DFT results

SevenNet-l3i5 (machine-learned potential) gives InGeSb [P3m1] a volume of the unit cell (Z = 1) of 82.05 Å³ and a volume per atom of 27.35 Å³.
PBE gives L11 PtCo [R-3m] a cell volume V (hexagonal axes) of 81.69 Å³, a number of atoms in the cell of 6 and a volume per atom of 13.61 Å³.
r2SCAN+rVV10 predicts that RbTmSiSe<sub>4</sub> [P2<sub>1</sub>/m, No. 11] has a cell volume V (14 atoms) of 390.7 Å³ and a volume per atom of 27.91 Å³.
r²SCAN predicts that Sm<sub>2</sub>MgGe<sub>2</sub> [P4/mbm, No. 127] has a unit cell volume (Z = 2) of 235.4 Å³ and a volume per atom of 23.54 Å³.
SevenNet-0 (machine-learned potential) gives Ba3Sr3Pb2SbGe3 [C2] a unit cell volume (Z = 2) of 867.7 Å³.
PBEsol predicts that Zr<sub>2</sub>TiO [C2/c, No. 15] has a cell volume V of 257.4 Å³ and a number of formula units Z of 4.
optB88-vdW gives MgCN<sub>2</sub> [P6<sub>3</sub>/mmc, No. 194] a unit-cell volume of 89.03 Å³ and a number of formula units Z of 2.
vdW-DF-C09 gives In<sub>3</sub>GaSbBi<sub>3</sub> [Pmm2, No. 25] a conventional cell volume of 229.7 Å³ and a number of formula units Z of 1.
rev-vdW-DF2 gives scheelite-type LuVO<sub>4</sub> a cell volume V (24 atoms) of 273.2 Å³ and a volume per atom of 11.38 Å³.
r2SCAN+U+rVV10 predicts that Ge3VCl9 [Cc] has a unit cell volume (52 atoms) of 1374 Å³ and a volume per atom of 26.43 Å³.
r²SCAN gives TiNb<sub>4</sub>Sn<sub>2</sub>Si [I4/mcm, No. 140] a volume of the conventional unit cell of 572.2 Å³, a number of atoms in the cell of 32 and a volume per atom of 17.88 Å³.
HSE06 gives PbZrSn2O7 [P21/m] a unit cell volume (22 atoms) of 315.6 Å³.
LDA gives hexagonal GaInO<sub>3</sub> a cell volume V of 112.0 Å³ and a number of atoms in the cell of 10.
MEAM (force field) predicts that CoCu [P6<sub>3</sub>/mmc, No. 194] has a unit-cell volume of 46.46 Å³, a number of atoms in the cell of 4 and a volume per atom of 11.61 Å³.
LDA predicts that Sc<sub>2</sub>AsPO<sub>6</sub> [R3m, No. 160] has a volume of the conventional unit cell (hexagonal axes) of 409.6 Å³ and a number of atoms in the cell of 30.
PBEsol gives ScNi [Pm-3m, No. 221] a unit cell volume of 30.50 Å³, a number of formula units Z of 1 and a volume per atom of 15.25 Å³.
r²SCAN gives SrTi<sub>3</sub>O<sub>7</sub> [P2<sub>1</sub>/m, No. 11] a unit cell volume of 269.3 Å³ and a number of atoms in the cell of 22.
HSE06 predicts that HfTi<sub>2</sub>SiO<sub>8</sub> [Cmm2, No. 35] has a unit cell volume (Z = 2) of 244.5 Å³.
PBEsol predicts that InCuBi [F-43m, No. 216] has a conventional cell volume (Z = 4) of 277.3 Å³ and a volume per atom of 23.11 Å³.
LDA predicts that CaRh<sub>2</sub>P<sub>2</sub> [I4/mmm, No. 139] has a unit-cell volume (Z = 2) of 150.6 Å³ and a volume per atom of 15.06 Å³.
PBEsol predicts that Cu2HOI [Pnma] has a volume of the unit cell of 343.2 Å³ and a number of formula units Z of 4.
r2SCAN+rVV10 gives Rb<sub>2</sub>CdZnH<sub>2</sub>Te<sub>2</sub> [Pna2<sub>1</sub>, No. 33] a volume of the unit cell of 893.1 Å³ and a number of formula units Z of 4.
r²SCAN predicts that ScAl3N4 [P-43m] has a unit cell volume of 91.12 Å³, a number of formula units Z of 1 and a volume per atom of 11.39 Å³.
r2SCAN+rVV10 gives SnI<sub>2</sub>F<sub>2</sub> [C2/m, No. 12] a volume of the unit cell of 550.8 Å³ and a number of atoms in the cell of 20.
PBEsol predicts that MgCdZnSeS<sub>2</sub> [C2, No. 5] has a volume of the unit cell of 554.8 Å³ and a number of formula units Z of 4.
PBEsol predicts that LuScO<sub>2</sub>S [P4mm, No. 99] has a unit cell volume of 81.21 Å³ and a number of formula units Z of 1.
r²SCAN gives La2Ni2Se [R-3m] a volume of the unit cell (hexagonal axes, Z = 3) of 348.2 Å³.
PBEsol gives ZrTiAs [Pnma] a cell volume V of 206.5 Å³ and a number of atoms in the cell of 12.
r²SCAN predicts that ZnMg3SeTe3 [Pmm2] has a unit cell volume (8 atoms) of 244.6 Å³ and a volume per atom of 30.58 Å³.
PBEsol predicts that Cu<sub>3</sub>TiTe<sub>4</sub> [P-43m, No. 215] has a conventional cell volume (Z = 1) of 195.4 Å³.
r2SCAN+D3(BJ) predicts that 1T-TiS<sub>2</sub> [P-3m1, No. 164] has a cell volume V (3 atoms) of 57.03 Å³.
r2SCAN+rVV10 predicts that RbCrP2Se4S3 [C2] has a unit cell volume (22 atoms) of 564.7 Å³.